DFT results

1. Ru₈BeY₇Ca₈Sr₈O₄₈ (No. 1): r²SCAN (remark: the magnetic order is undecided) net magnetic moment 0.20 μB per formula unit
2. Mn₂ZrO₆ (No. 162): HSE (remark: not the ground state) total magnetic moment 6.00 μB per formula unit
3. VN₄ (No. 2): r²SCAN (remark: not the ground state) total magnetic moment per formula unit 2.24 μB
4. Rh₆Ce₂Ba (No. 164): GGA-PBE net moment 0.00 μB/formula unit
5. Sc₄O (No. 64): r2SCAN+rVV10 (remark: the magnetic order is undecided) net moment 2.52 μB/formula unit
6. ErOF (R-3m): HSE (remark: other calculations of this phase find no net moment) total magnetic moment 3.0 μB/formula unit
7. Tb₂Ge₂O₇ (No. 1): r2SCAN+rVV10 (remark: 4f moments left out) magnetic moment 0.00 μB per formula unit
8. Al₃InAs₄ (No. 215): r²SCAN total magnetization per formula unit 0.00 μB
9. NH₄Cd₂ClF₄ (No. 62): r²SCAN magnetic moment 0.00 μB/formula unit
10. FeW2Cl10 (C2/c): r2SCAN+U+rVV10 net moment 0.00 μB/formula unit
11. LiCsO (No. 139): r2SCAN+U net magnetic moment 0.00 μB/formula unit
12. MnFe₃Ta₂ (No. 166): HSE magnetic moment 9.09 μB per formula unit
13. FeMnP₄ (No. 10): GGA-PBE net moment per formula unit 1.00 μB
14. Mg₃B₂VO₈ (No. 26): r²SCAN (remark: another spin order may be lower) total spin moment per formula unit 0.99 μB
15. Zr₃Si₂ (No. 127): r²SCAN magnetic moment per formula unit 0.00 μB
16. Co₄Li₃O₈ (No. 166): r2SCAN+U net moment 0.00 μB/formula unit